First-principles data

compound	system	functional	binding energy of one added O atom [eV]	volume that one added O atom takes up [Å³]	change of the cell's net moment with one O atom added [μB]
spinel cobalt(II,III) sulfide	O interstitial	DFT-r2SCAN	0.26	9.3	0.00